{"formula": "Se5S", "sg": "C2", "case": "temperature: 600, bands: hse06, carriers: holes, doping: 19", "xc": "AMSET without the carriers' screening of phonons (r2SCAN's bands fitted to HSE06's, with spin-orbit coupling)", "polar optical phonon scattering rate of holes in the pure crystal at 600 K [per ps]": 40.6, "S (AMSET, p = 10¹⁹ cm⁻³, T = 600 K) [μV K⁻¹]": 497}